Crystal; Symmetry; Theory; Mean longitudinal polar phonon [meV]
KSnAs; P63mc; r²SCAN+rVV10 and r²SCAN; 21
Ga5O7(OH); P63mc; DFT-r2SCAN; 78
CaPtP2O7; Imma; DFT-r2SCAN; 45
ZrOTe; P4/nmm; r²SCAN+rVV10 and r²SCAN; 37
BaYCuTe2S; Cmcm; r²SCAN+rVV10 and r²SCAN; 24
ScGeSbO6; P42nm; DFT-r2SCAN; 82
Y3PO3; C2/m; DFT-r2SCAN; 52
TiSn3O8; Immm; DFT-r2SCAN; 77
Hg2PCl2; C2/m; r²SCAN+rVV10 and r²SCAN; 15